Calculated properties

- TiNb2Co8Al (space group Fmm2): r2SCAN unit cell volume 1140 Å³, number of formula units Z 8
- Mg2SiO4 (space group I4/mmm): TM unit cell volume 128.0 Å³, number of atoms in the cell 14
- C3Si (space group P-4m2, No. 115): SevenNet-0 (machine-learned potential) (remark: doubtful: it relaxed to a cell whose proportions differ from the given one's by over 8%) unit cell volume 31.49 Å³, number of formula units Z 1
- Al4CuCaGe2 (space group R-3m, No. 166): PBEsol unit cell volume (hexagonal axes) 456.3 Å³, number of formula units Z 3
- löllingite-type RuAs2: rVV10 unit cell volume 106.9 Å³, number of atoms in the cell 6, volume per atom 17.81 Å³
- cubic perovskite CsCdF3 (space group Pm-3m): LDA unit cell volume (5 atoms) 85.93 Å³
- orthorhombic TiBaO3: LDA unit cell volume (Z = 2) 123.8 Å³
- Ni2Ti (space group I4/mmm, No. 139): r2SCAN unit cell volume (6 atoms) 73.02 Å³, volume per atom 12.17 Å³
- Sn3BaO4 (space group P2_1/c, No. 14): r²SCAN+rVV10 unit cell volume (32 atoms) 663.0 Å³
- SnNaP (space group P6_3mc, No. 186): rev-vdW-DF2 unit cell volume 157.5 Å³, number of atoms in the cell 6, volume per atom 26.25 Å³
- CTe2 (space group Ibam, No. 72): r²SCAN+D3(BJ) unit cell volume (Z = 4) 413.0 Å³
- BAlNAs (space group Pmc21): PBEsol unit cell volume (Z = 2) 99.07 Å³
- AlRbGeO4 (space group P6_3, No. 173): revPBE+D3(BJ) unit cell volume 227.1 Å³, number of formula units Z 2
- Cs2GeF2Cl4 (space group I4/mmm, No. 139): r²SCAN+D3(BJ) unit cell volume 493.5 Å³, number of atoms in the cell 18, volume per atom 27.42 Å³
- WBiO4F (space group P2_1/c, No. 14): r²SCAN+rVV10 unit cell volume 416.4 Å³, number of formula units Z 4
- MoTi3Si8 (space group Amm2, No. 38): r2SCAN unit cell volume (24 atoms) 338.4 Å³
- PbSc2SrO6 (space group P4/mmm, No. 123): PW91 unit cell volume 141.9 Å³, number of formula units Z 1
- NbRuSi (space group Ima2): r2SCAN unit cell volume (36 atoms) 526.7 Å³
- barium oxyapatite (Ba10O25P6): r2SCAN unit cell volume (Z = 1) 699.1 Å³, volume per atom 17.05 Å³
- InS (space group P63/mmc): r²SCAN+rVV10 unit cell volume 211.4 Å³, number of atoms in the cell 8, volume per atom 26.43 Å³
- CdZnTi8 (space group Cmmm, No. 65): r2SCAN unit cell volume 343.7 Å³, number of formula units Z 2
- Sr3SeTe2 (space group P-3m1, No. 164): MS2 unit cell volume (Z = 1) 210.5 Å³
- BiCd3NAs2 (space group P-6m2, No. 187): r2SCAN unit cell volume (Z = 1) 185.5 Å³
- Y3La (space group Pm-3m, No. 221): r2SCAN unit cell volume (Z = 1) 137.8 Å³, volume per atom 34.45 Å³
- CuKRbP (space group P2_1/m, No. 11): HSE06 unit cell volume 225.2 Å³, number of formula units Z 2, volume per atom 28.15 Å³
- Ag2Cl3 (space group R-3c, No. 167): LDA unit cell volume (hexagonal axes) 627.3 Å³, number of atoms in the cell 30
- PtMg15O16 (space group P4_2/mmc, No. 131): r²SCAN0 unit cell volume (64 atoms) 611.8 Å³, volume per atom 9.560 Å³
- AlScY2N4 (space group Pmmm, No. 47): r2SCAN unit cell volume (8 atoms) 100.7 Å³
- Zn4CaTe5 (space group P3m1, No. 156): r²SCAN+rVV10 unit cell volume (Z = 2) 613.2 Å³
- MoTi2Nb (space group Fm-3m, No. 225): PET-MAD-S 1.6 (machine-learned potential) unit cell volume 265.1 Å³, number of formula units Z 4
- Co4Ir6RuMo (space group P-1, No. 2): PBEsol unit cell volume 155.2 Å³, number of atoms in the cell 12
- PtCoBa2N (space group P4/mmm, No. 123): HSEsol (remark: not the ground state; doubtful) unit cell volume 108.6 Å³, number of atoms in the cell 5